Within r²SCAN, MoVNb₂Se₆ (P6₃22, hexagonal) is found to have a volume per atom of 20.2 Å³/atom. Pd₂Se (C2/c, monoclinic) was studied in r²SCAN, where its volume per atom equals 16.5 Å³/atom. Within LDA, Ga₄Ni₄SiGe (C2/m, monoclinic) is found to have a volume per atom of 12.9 Å³/atom. Within rVV10, Sn₂ZrHfSe₄Te₄ (C2/m, monoclinic) is found to have a volume per atom of 29.2 Å³/atom.